Simulation summary

intermetallic V2Ni3Ir4 (space group C2/m), 193Ir Mössbauer spectroscopy by DFT-r2SCAN → site-averaged isomer shift δ_IS (rel. to Ir metal) 1.08 mm/s
intermetallic Ba2Ir2ZnSn3 (space group Cm), 193Ir Mössbauer spectroscopy by DFT-r2SCAN → site-averaged isomer shift δ_IS (rel. to Ir metal) 0.06 mm/s
intermetallic Ir3Ga (space group Imm2), 193Ir Mössbauer spectroscopy by DFT-r2SCAN → site-averaged isomer shift δ_IS (rel. to Ir metal) -0.25 mm/s
intermetallic Co7Ir3 (space group C2/m), 193Ir Mössbauer spectroscopy by DFT-r2SCAN → site-averaged isomer shift δ_IS (rel. to Ir metal) 0.60 mm/s